Simulation summary

OsAs3 [Im-3] by r2SCAN → density 8.82 g/cm^3, formation energy ΔE_cp relative to the most competing phases 111 meV per atom, E_coh 4.28 eV per atom, electronic density of states at the Fermi level N(E_F) 0.89 per eV per atom